DFT results

compound & symmetry & theory & result \\
\hline
orthorhombic NbRuIrCu & #47 & PBEsol & cell volume 55.79 Å³; number of formula units Z 1 \\
BaS3 & P-421m & MACE-MPA-0 (machine-learned potential) & unit cell volume 211.9 Å³; number of atoms in the cell 8 \\
AlB3N2As2 & Pmm2 & r2SCAN+D3(BJ) & unit cell volume (8 atoms) 114.2 Å³ \\
monoclinic AsP$_3$Te$_6$ & #8 & r2SCAN+D3(BJ) & conventional cell volume (Z = 2) 554.4 Å³ \\
trigonal TaNbS$_2$Se$_2$ & #156 & PBE+D3(BJ) & cell volume V 120.5 Å³; number of atoms in the cell 6; volume per atom 20.09 Å³ \\
y-Y$_2$Si$_2$O$_7$ & - & PBEsol & volume of the unit cell (Z = 2) 280.1 Å³ \\
monoclinic K$_2$UPuS$_4$ & #10 & r2SCAN+rVV10 & unit cell volume (Z = 1) 214.6 Å³ \\
Al2SbO5F & Pnma & r2SCAN & unit cell volume 355.3 Å³; number of formula units Z 4; volume per atom 9.870 Å³ \\
orthorhombic MgCdTe$_2$ & #31 & r2SCAN & volume of the unit cell 276.3 Å³; number of formula units Z 2; volume per atom 34.54 Å³ \\
triclinic Cu$_4$Cd$_2$SiGeSe$_4$Te$_4$ & #1 & r2SCAN & unit cell volume (16 atoms) 407.4 Å³ \\
Sb2TeSe2 & R3m & rev-vdW-DF2 & unit-cell volume (hexagonal axes) 435.2 Å³; number of formula units Z 3 \\
rhombohedral La$_3$As$_2$Cl$_2$ & #166 & r2SCAN+D4 & unit-cell volume (hexagonal axes, 21 atoms) 631.5 Å³; volume per atom 30.07 Å³ \\
tetragonal RhSn$_2$ & #140 & PBE0 & volume of the conventional unit cell (12 atoms) 232.2 Å³; volume per atom 19.35 Å³ \\
InCuSn & F-43m & r2SCAN & unit cell volume (Z = 4) 256.2 Å³; volume per atom 21.35 Å³ \\
rock-salt TaC & - & r2SCAN & volume of the unit cell (8 atoms) 88.89 Å³; volume per atom 11.11 Å³ \\
tetragonal ZrSi$_3$C$_2$Ge$_2$ & #115 & PBEsol & unit cell volume (8 atoms) 120.5 Å³ \\
orthorhombic Rb$_2$LiVO$_4$ & #36 & r2SCAN+rVV10 & unit cell volume (Z = 4) 526.7 Å³ \\
Ti3MoSi2 & Fmm2 & HSE06 & unit-cell volume (Z = 4) 357.1 Å³; volume per atom 14.88 Å³ \\
Ge2ZrSiO6 & P4/mmm & PBE & volume of the unit cell 120.0 Å³; number of atoms in the cell 10; volume per atom 12.00 Å³ \\
monoclinic WAg$_2$Ni$_2$ & #12 & r2SCAN & volume of the unit cell 141.8 Å³; number of formula units Z 2 \\
rhombohedral MgBe$_4$CdAs$_4$ & #160 & HSE06 & volume of the conventional unit cell (hexagonal axes, 30 atoms) 493.8 Å³ \\
beta-W & - & AM05 & unit-cell volume 125.2 Å³; number of atoms in the cell 8; volume per atom 15.65 Å³ \\
δ-TaN & #225 & LAK & unit cell volume (Z = 4) 87.40 Å³; volume per atom 10.93 Å³ \\
hexagonal Y$_4$P$_2$Se$_3$ & #187 & r2SCAN & unit cell volume (Z = 1) 243.6 Å³ \\
orthorhombic RbKGaF$_5$ & #47 & r2SCAN & unit cell volume 142.1 Å³; number of atoms in the cell 8 \\
hexagonal Ba$_4$Sr$_5$ & #193 & r2SCAN & volume of the unit cell (Z = 2) 1095 Å³ \\
orthorhombic Ga$_2$PAs & #26 & MACE-MPA-0 (machine-learned potential) & cell volume 178.5 Å³; number of formula units Z 2 \\
tetragonal MnPdN$_2$ & #122 & r2SCAN & cell volume V 177.5 Å³; number of atoms in the cell 16 \\
AlSnN & Pmn21 & r2SCAN+rVV10 & conventional cell volume 469.8 Å³; number of formula units Z 10 \\
rock-salt LiBr & Fm-3m & RPBE & volume of the conventional unit cell (8 atoms) 177.0 Å³; volume per atom 22.12 Å³ \\
C2H2O4 & P21/c & r2SCAN+D4 & unit-cell volume 146.7 Å³; number of formula units Z 2 \\
trigonal MoSeTe & #164 & LDA & unit cell volume 128.8 Å³; number of formula units Z 2 \\